Calculated properties

Calculations on monoclinic RhBiO₃ (space group C2/m) with r²SCAN yield an energy above the convex hull of 42 meV atom⁻¹, a cohesion energy of 4.31 eV per atom, a crystallographic density Dx of 9.06 g/cm³ and a formation energy with SOC of -0.980 eV per atom.